Calculated properties

| crystal | symmetry | method | result |
|---|---|---|---|
| Bi3SbTe6 | R-3m | r2SCAN+rVV10 | mean onsite force constant of the bismuth atoms 71 N/m; mean onsite force constant of the antimony atoms 66 N/m; mean onsite force constant of the tellurium atoms 66 N/m |
| LaAlIrO6 | P-31c | r²SCAN | mean onsite force constant of the lanthanum atoms 130 N/m; mean onsite force constant of the aluminum atoms 282 N/m; mean onsite force constant of the iridium atoms 777 N/m; mean onsite force constant of the oxygen atoms 224 N/m |
| Zr2Fe3Ge | P63/mmc | r²SCAN | mean onsite force constant of the zirconium atoms 151 N/m; mean onsite force constant of the iron atoms 158 N/m; mean onsite force constant of the germanium atoms 156 N/m |
| MnPt2 | I41/amd | r²SCAN | mean onsite force constant of the manganese atoms 120 N/m; mean onsite force constant of the platinum atoms 185 N/m |
| CuMg30AlO32 | P4/mmm | r²SCAN | mean onsite force constant of the copper atoms 59 N/m; mean onsite force constant of the magnesium atoms 193 N/m; mean onsite force constant of the aluminum atoms 299 N/m; mean onsite force constant of the oxygen atoms 201 N/m |
| Ba3Co(CN)3 | P63/m | r²SCAN | mean onsite force constant of the barium atoms 79 N/m; mean onsite force constant of the cobalt atoms 434 N/m; mean onsite force constant of the carbon atoms 544 N/m; mean onsite force constant of the nitrogen atoms 409 N/m |
| CsCrO3Cl | Pnma | r²SCAN | mean onsite force constant of the cesium atoms 27 N/m; mean onsite force constant of the chromium atoms 951 N/m; mean onsite force constant of the chlorine atoms 95 N/m; mean onsite force constant of the oxygen atoms 284 N/m |
| Li2BeSiO4 | Pc | r²SCAN | mean onsite force constant of the lithium atoms 82 N/m; mean onsite force constant of the beryllium atoms 250 N/m; mean onsite force constant of the silicon atoms 762 N/m; mean onsite force constant of the oxygen atoms 322 N/m |
| Cu2CdSnTe3S | Cm | r2SCAN+rVV10 | mean onsite force constant of the copper atoms 63 N/m; mean onsite force constant of the cadmium atoms 79 N/m; mean onsite force constant of the tin atoms 154 N/m; mean onsite force constant of the tellurium atoms 118 N/m; mean onsite force constant of the sulfur atoms 129 N/m |
| TlBi3F10 | Fm-3m | r²SCAN | mean onsite force constant of the thallium atoms 26 N/m; mean onsite force constant of the bismuth atoms 199 N/m; mean onsite force constant of the fluorine atoms 65 N/m |
| Ca4Ag3F12 | Im-3 | r²SCAN | mean onsite force constant of the silver atoms 102 N/m; mean onsite force constant of the calcium atoms 148 N/m; mean onsite force constant of the fluorine atoms 72 N/m |
| γ-Na2UF6 | - | r2SCAN+U | mean onsite force constant of the sodium atoms 41 N/m; mean onsite force constant of the uranium atoms 418 N/m; mean onsite force constant of the fluorine atoms 95 N/m |
| CsGdMo2O8 | P2/c | r²SCAN | mean onsite force constant of the cesium atoms 25 N/m; mean onsite force constant of the gadolinium atoms 200 N/m; mean onsite force constant of the molybdenum atoms 916 N/m; mean onsite force constant of the oxygen atoms 249 N/m |
| LiY2Ti2O5S2 | Immm | r²SCAN | mean onsite force constant of the lithium atoms 64 N/m; mean onsite force constant of the yttrium atoms 141 N/m; mean onsite force constant of the titanium atoms 311 N/m; mean onsite force constant of the oxygen atoms 170 N/m; mean onsite force constant of the sulfur atoms 115 N/m |
| Cu4P3Se4 | P-1 | r²SCAN | mean onsite force constant of the copper atoms 72 N/m; mean onsite force constant of the phosphorus atoms 227 N/m; mean onsite force constant of the selenium atoms 128 N/m |
| α-GeSe | Pnma | r2SCAN+rVV10 | mean onsite force constant of the germanium atoms 91 N/m; mean onsite force constant of the selenium atoms 104 N/m |